DFT results

DFT-r2SCAN run on orthorhombic Th3Sb2Te (Immm, #71) finished: total spin moment = 0.00 μB/formula unit
DFT-r2SCAN run on orthorhombic YScO3 (Pnma, #62) finished: total spin moment = 0.00 μB/formula unit
vdW-DF3-opt2 run on LuS2 (P4/nmm) finished: net magnetic moment = 0.00 μB/formula unit
DFT-r2SCAN run on tetragonal NaLiTa2O6 (P4_2/nmc, #137) finished: total spin moment per formula unit = 0.00 μB
DFT-r2SCAN run on hexagonal AgVS2 (P-6m2, #187) finished: net moment per formula unit = 0.00 μB
rev-vdW-DF2 run on trigonal Zr2TiVS8 (P-3m1, #164) (remark: another spin order may be lower) finished: magnetic moment = 1.01 μB per formula unit
DFT-HSE06 run on layered LiCoO2 (R-3m) finished: net magnetic moment = 0.00 μB per formula unit
revPBE+SOC run on Heusler MnRh2Sn (Fm-3m) (remark: other calculations of this phase find no net moment) finished: total magnetic moment per formula unit = 4.71 Bohr magnetons
DFT-r2SCAN run on CaUF6 (P21/m) (remark: the magnetic order is undecided) finished: magnetic moment per formula unit = 0.00 μB
DFT-r2SCAN run on tetragonal Fe3Ge (I4/mmm, #139) finished: total magnetic moment = 7.69 μB/formula unit
DFT-r2SCAN run on tetragonal Pt5Te4 (I4/m, #87) finished: total spin moment = 0.00 μB/formula unit
r2SCAN-L run on La2FeZnO6 (R-3) (remark: other calculations of this phase find no net moment) finished: total spin moment = 2.0 μB per formula unit
DFT-PBEsol run on monoclinic Ni2Ru2Co4Si3Ge (Pm, #6) (remark: another spin order may be lower) finished: total spin moment = 1.43 μB/formula unit
DFT-r2SCAN run on tetragonal PrCoGe (P4/nmm, #129) (remark: 4f moments left out) finished: total magnetic moment = 0.00 μB per formula unit
DFT-r2SCAN run on tetragonal PdO finished: magnetic moment per formula unit = 0.00 μB
DFT-r2SCAN run on Li2Si2O5 (Ccc2) finished: net magnetic moment = 0.00 μB/formula unit